NaCu<sub>2</sub>O<sub>3</sub> in Pmmn, orthorhombic (spin-orbit: if heavy) was studied in r2SCAN, where its phonon-limited resistivity at 300 K along the most conductive direction (r2SCAN, with any spin-orbit correction) equals 7.78 μΩ·cm, its resistivity anisotropy ρ<sub>max</sub>/ρ<sub>min</sub> (r2SCAN, with any spin-orbit correction) equals 125.92, its electrical resistivity due to phonon scattering at 77 K in the Ziman approximation, using r2SCAN with any correction for spin-orbit interaction equals 2.24 μΩ·cm, its r2SCAN phonon-limited temperature coefficient of resistivity α at 300 K with any correction for spin-orbit coupling equals 0.453 % per K, its Drude relaxation time at 300 K (r2SCAN, with any spin-orbit correction) equals 20.4 fs and its bare plasma frequency from the r2SCAN functional, after any correction for spin-orbit effects equals 3.29 eV. ZrNb<sub>2</sub>C<sub>2</sub> in Immm, orthorhombic was studied in r2SCAN, where its phonon-limited resistivity at 300 K along the most conductive direction (r2SCAN, with any spin-orbit correction) equals 12.03 μΩ·cm.